According to DFT-r2SCAN, SrMg<sub>2</sub>Ge (No. 62) has a total spin moment per formula unit of 0.00 μB. According to DFT-PBEsol, Ti<sub>3</sub>Ru (No. 225) (remark: other calculations of this phase find no net moment) has a total spin moment per formula unit of 1.07 μB. At the DFT-r2SCAN level, Ca<sub>3</sub>Zn<sub>2</sub>Ga (No. 15) shows a net magnetic moment of 0.00 μB per formula unit. According to r²SCAN+rVV10, Sn<sub>2</sub>SeI<sub>2</sub> (No. 166) has a total magnetic moment of 0.00 μB/formula unit. According to r²SCAN+rVV10, RbCe<sub>2</sub>Se<sub>3</sub> (No. 194) has a net magnetic moment of 0.00 μB per formula unit. At the r²SCAN+rVV10 level, K<sub>5</sub>As<sub>4</sub> (No. 4) shows a total magnetic moment of 0.00 μB per formula unit. At the r²SCAN+rVV10 level, rhombohedral LaFeO3 (R-3c) (remark: other calculations of this phase find no net moment) shows a magnetic moment per formula unit of 4.86 μB. At the DFT-r2SCAN level, Rh<sub>6</sub>Zn<sub>5</sub>Ga (No. 65) shows a net magnetic moment of 0.00 μB/formula unit.